DFT results

crystal  space group  functional  mass density [g/cc]  energy relative to the most stable decomposition products [meV per atom]  D(EF) [per eV per atom]
SmPt4In  F-43m  r²SCAN  15.68  -10  0.55